Q: What does PBEsol+DMFT give for Cu3MoS4 [P-43m]?
A: The Sommerfeld coefficient is 34.232 mJ/(mol K²).

Q: What does r²SCAN+U+rVV10 give for FeKBr3 [Pnma]?
A: The S_vib at 50 K is 33.0 J/(mol K), the S_vib at 100 K is 89.0 J/(mol K), the S_vib at 200 K is 165.0 J/(mol K), the S_vib at 298 K is 213.0 J/(mol K), the S_vib at 600 K is 299.0 J/(mol K) and the S_vib at 1000 K is 362.0 J/(mol K).

Task: estimate the PBEsol+DMFT result for AlV2C [R-3m].
Answer: Sommerfeld coefficient 10.560 mJ/(mol K²)
When AlV2C (MAX phase, P63/mmc) is measured, the Sommerfeld coefficient is 9.08 mJ/(mol K²) (low-temperature heat capacity).

Q: What does DFT-r2SCAN give for NiFe2 [Cmcm]?
A: The CV,m at 50 K is 11.1 J/(mol K), the CV,m at 100 K is 37.8 J/(mol K), the CV,m at 200 K is 61.5 J/(mol K), the CV,m at 298 K is 68.4 J/(mol K), the CV,m at 600 K is 73.2 J/(mol K) and the CV,m at 1000 K is 74.1 J/(mol K).

Q: What does DFT-r2SCAN give for CdGaAsS [R3m]?
A: The minimum optical phonon frequency ω_min at the Γ point (imaginary modes negative) is 55.43 cm-1, the directionally averaged linear coefficient of thermal expansion (CTE) at 300 K is 6.123 ppm/°C, the linear thermal expansion coefficient perpendicular to the c axis at 300 K is 6.308 ppm/°C, the linear thermal expansion coefficient parallel to the c axis at 300 K is 5.753 ppm/°C, the thermodynamic Grüneisen parameter γth at 300 K is 0.756 and the Cp(300 K) is 93.00 J/(mol K).

Task: estimate the r²SCAN+rVV10 result for In2CuPSe2 [I-4m2].
Answer: S_vib at 50 K 37.2 J/(mol K), S_vib at 100 K 90.0 J/(mol K), S_vib at 200 K 170.4 J/(mol K), S_vib at 298 K 224.4 J/(mol K), S_vib at 600 K 325.8 J/(mol K) and S_vib at 1000 K 401.4 J/(mol K)

Task: estimate the r²SCAN+rVV10 result for amorphous TiBiNbOx (Ti:Bi:Nb = 51:40:9) (remark: a learned potential made the glass).
Answer: lattice vibrational entropy at 300 K 2.63 k_B per atom and E_ZPE 64.6 meV atom⁻¹

Q: What does r²SCAN+U give for FeMnSr2O6 [Fm-3m]?
A: The formation energy relative to the convex hull is 26 meV atom⁻¹, the DOS at EF is 0.31 per eV per atom, the unrenormalised electronic heat capacity coefficient is 7.3 mJ/(mol K²) and the calculated density is 5.57 g/cm³.

Task: estimate the DFT-r2SCAN result for RuFeCrGe [F-43m].
Answer: formation energy relative to the convex hull 153 meV atom⁻¹, E_coh per atom 4.61 eV/atom, DOS at EF 0.08 per eV per atom, unrenormalised electronic heat capacity coefficient 0.80 mJ/(mol K²) and calculated density 9.38 g/cm³

Task: estimate the DFT-r2SCAN result for Ru2CaP2 [I4/mmm].
Answer: S_vib at 50 K 7.5 J/(mol K), S_vib at 100 K 32.0 J/(mol K), S_vib at 200 K 85.0 J/(mol K), S_vib at 298 K 126.5 J/(mol K), S_vib at 600 K 208.0 J/(mol K) and S_vib at 1000 K 270.0 J/(mol K)

Q: What does DFT-r2SCAN give for Ni3S4 [C2/m]?
A: The formation energy relative to the convex hull is 82 meV atom⁻¹, the E_coh per atom is 4.08 eV/atom, the DOS at EF is 0.49 per eV per atom, the unrenormalised electronic heat capacity coefficient is 8.05 mJ/(mol K²) and the calculated density is 4.90 g/cm³.
Measurements on Ni3S4 (Fd-3m) find a density of 4.81 g/cm³.

Q: What does DFT-r2SCAN give for B2PAs [I-42d]?
A: The minimum optical phonon frequency ω_min at the Γ point (imaginary modes negative) is 224.4 cm-1, the directionally averaged linear coefficient of thermal expansion (CTE) at 300 K is 3.366 ppm/°C, the linear thermal expansion coefficient perpendicular to the c axis at 300 K is 3.396 ppm/°C, the linear thermal expansion coefficient parallel to the c axis at 300 K is 3.308 ppm/°C, the thermodynamic Grüneisen parameter γth at 300 K is 0.762 and the Cp(300 K) is 63.16 J/(mol K).